Within DFT-r2SCAN, ZrRhPdAg (space group Pmmm, #47) is found to have a reflectance (589 nm) of 61.94 %, an index of refraction n for 589 nm light of 5.821, an extinction coefficient k at 589 nm of 3.827, an index of refraction n for 193 nm light of 1.131 and an extinction coefficient k at 193 nm of 1.997.